Simulation summary

[r²SCAN] TlCuCl2F (space group I4/mcm): electron effective mass in the ab plane = 9.1 m_0, electron effective mass along c = 1.3 m_0
[r2SCAN+U] Na5Cr3F14 (space group P21/c): effective mass of electrons along the crystallographic a axis = 1.7 m_0, effective mass of electrons along the crystallographic b axis = 2.0 m_0
[r2SCAN+rVV10] RbCu₂Br₃ (space group Cmcm, No. 63): effective mass of electrons along the crystallographic b axis = 0.32 m_0, effective mass of electrons along the crystallographic a axis = 0.32 m_0, electron effective mass along c = 0.36 m_0
[r²SCAN] Tutton salt K₂Zn(SeO₄)₂·6H₂O: electron effective mass along a direction 6° from [100] = 0.59 m_0, electron mass 6° off the ab-plane normal = 0.61 m_0, effective mass of electrons along the crystallographic b axis = 0.62 m_0